{"formula": "CaZnAl", "sg": "P-62m, No. 189", "xc": "PET-MAD-S 1.6 (machine-learned potential)", "unit cell volume (9 atoms) [Å³]": 189.2}
{"formula": "chalcopyrite magnesium silicon arsenide", "sg": "I-42d, No. 122", "xc": "HSE12", "unit cell volume [Å³]": 370.3, "number of formula units Z": 4}
{"formula": "Ta3RuRh2", "sg": "Imma, No. 74", "xc": "DFT (r2SCAN)", "cell volume V (Z = 4) [Å³]": 376.6}
{"formula": "ZnCdAl4O8", "sg": "F-43m, No. 216", "xc": "DFT (LDA)", "unit cell volume [Å³]": 545.7, "number of formula units Z": 4, "volume per atom [Å³]": 9.745}
{"formula": "Nb3W", "sg": "Immm, No. 71", "xc": "DFT (r2SCAN)", "unit-cell volume (Z = 2) [Å³]": 139.3}
{"formula": "orthorhombic perovskite samarium orthoferrite", "xc": "r2SCAN+D4", "unit cell volume (20 atoms) [Å³]": 230.8}
{"formula": "4H-SiC", "sg": "P63mc", "xc": "DFT (LDA)", "unit cell volume [Å³]": 80.60, "number of atoms in the cell": 8, "volume per atom [Å³]": 10.07}
{"formula": "GaRuO4", "sg": "Pnc2, No. 30", "xc": "DFT (r2SCAN)", "cell volume V (12 atoms) [Å³]": 121.8}
{"formula": "GeHgSTe", "sg": "P4/mmm, No. 123", "xc": "DFT (r2SCAN)", "unit cell volume (4 atoms) [Å³]": 97.98}
{"formula": "SbGaSe2Te", "sg": "Cm, No. 8", "xc": "rev-vdW-DF2", "cell volume V [Å³]": 286.2, "number of formula units Z": 2}
{"formula": "U2Tc", "sg": "Cmmm, No. 65", "xc": "DFT (r2SCAN)", "unit-cell volume [Å³]": 225.1, "number of formula units Z": 4, "volume per atom [Å³]": 18.76}
{"formula": "LiCuS", "sg": "Cmcm, No. 63", "xc": "hybrid DFT (HSE06)", "unit cell volume [Å³]": 178.2, "number of formula units Z": 4}
{"formula": "Rb2AgSe2", "sg": "I4/mmm, No. 139", "xc": "r2SCAN+rVV10", "unit cell volume [Å³]": 624.2, "number of formula units Z": 4}
{"formula": "Bi5As3Se12", "sg": "Pm, No. 6", "xc": "PET-OMAD-S (machine-learned potential)", "remark": "doubtful: it relaxed to a cell whose proportions differ from the given one's by over 8%", "volume of the conventional unit cell [Å³]": 529.5, "number of formula units Z": 1}
{"formula": "La4GeSi", "sg": "Pmmn, No. 59", "xc": "DFT (r2SCAN)", "unit cell volume [Å³]": 341.2, "number of formula units Z": 2}
{"formula": "Ba3Al2O6", "sg": "I4/mmm, No. 139", "xc": "SevenNet-0 (machine-learned potential)", "unit cell volume [Å³]": 335.4, "number of formula units Z": 2}
{"formula": "HgTi2OTe2", "sg": "P4/mmm, No. 123", "xc": "DFT (r2SCAN)", "conventional cell volume [Å³]": 149.3, "number of formula units Z": 1}
{"formula": "InScO2", "sg": "R-3m, No. 166", "xc": "hybrid DFT (HSE06)", "cell volume V (hexagonal axes) [Å³]": 182.9, "number of formula units Z": 3}
{"formula": "barium iodide", "sg": "I4/mmm, No. 139", "xc": "PET-OMat-S+D3(BJ) (machine-learned potential)", "cell volume (6 atoms) [Å³]": 280.4}
{"formula": "Ir2PdCuB2", "sg": "Cc, No. 9", "xc": "DFT (PBE)", "cell volume [Å³]": 294.5, "number of formula units Z": 4}
{"formula": "In5ScN6", "sg": "P31m", "xc": "DFT (r2SCAN)", "cell volume V [Å³]": 184.6, "number of atoms in the cell": 12}
{"formula": "CoRuNi2Si4", "sg": "P4mm, No. 99", "xc": "GFN1-xTB (tight binding)", "cell volume [Å³]": 103.9, "number of atoms in the cell": 8, "volume per atom [Å³]": 12.99}
{"formula": "lithium scandium bromide", "sg": "C2, No. 5", "xc": "r2SCAN+rVV10", "cell volume V [Å³]": 485.0, "number of formula units Z": 2}
{"formula": "DyPd2In", "sg": "Fm-3m", "xc": "DFT (r2SCAN)", "cell volume V (16 atoms) [Å³]": 308.7, "volume per atom [Å³]": 19.30}
{"formula": "In2AlP3", "sg": "P3m1, No. 156", "xc": "PET-OMat-S (machine-learned potential)", "unit cell volume [Å³]": 146.7, "number of formula units Z": 1}
{"formula": "Hf2V2CN3", "sg": "C2/m, No. 12", "xc": "DFT (PBE)", "unit cell volume (Z = 2) [Å³]": 166.9, "volume per atom [Å³]": 10.43}
{"formula": "jacutingaite (HgPt2Se3)", "xc": "DFT (r2SCAN)", "unit cell volume [Å³]": 258.4, "number of formula units Z": 2}
{"formula": "Li2AuSn", "sg": "F-43m", "xc": "DFT (PBE)", "cell volume V (Z = 4) [Å³]": 279.5}
{"formula": "Ag6Cd3Sb4Se9S3", "sg": "R3", "xc": "DFT (r2SCAN)", "volume of the unit cell (hexagonal axes) [Å³]": 1857, "number of formula units Z": 3}
{"formula": "Zn2ScAsO6", "sg": "C2/c, No. 15", "xc": "DFT (r2SCAN)", "unit cell volume (40 atoms) [Å³]": 441.2}
{"formula": "MgInAlTe4", "sg": "I-4, No. 82", "xc": "HISS+SOC", "unit cell volume (14 atoms) [Å³]": 480.5, "volume per atom [Å³]": 34.32}
{"formula": "Hf3ZrC2S2", "sg": "P3m1, No. 156", "xc": "DFT (r2SCAN)", "conventional cell volume [Å³]": 119.7, "number of formula units Z": 1}